Computed values

Task: estimate the r²SCAN result for Mn3ZnC in Pm-3m, #221.
Answer: total magnetic moment 9.79 μB/formula unit

Task: estimate the r²SCAN result for BiGaO4 in Cmmm, #65.
Answer: total magnetic moment 0.00 μB/formula unit

Q: What does r²SCAN give for Ir3Au in R-3m, #166?
A: The total magnetic moment is 0.00 μB/formula unit.

Task: estimate the r²SCAN result for CsCrO2 in I-42d, #122.
Answer: total magnetic moment 3.0 μB/formula unit